When delafossite cuprous chromite is calculated with PBEsol with ACBN0's U's, the mean Hubbard parameter U for the p states of the most electronegative anion (ACBN0) is 5.6 eV.